Task: estimate the rVV10 result for Pt3S4Se2 (P3m1).
Answer: unit cell volume 179.7 Å³ and number of atoms in the cell 9

Q: What does HSE06 hybrid DFT give for InGa2Sn (P4/mmm)?
A: The unit cell volume is 92.14 Å³, the number of atoms in the cell is 4 and the volume per atom is 23.04 Å³.

Q: What does DFT (PBEsol) give for MgInAlSeS3 (P1)?
A: The unit cell volume (7 atoms) is 170.3 Å³ and the volume per atom is 24.32 Å³.

Q: What does DFT (PBEsol) give for HfTaMoTl (I4/mmm)?
A: The unit cell volume is 325.4 Å³ and the number of formula units Z is 4.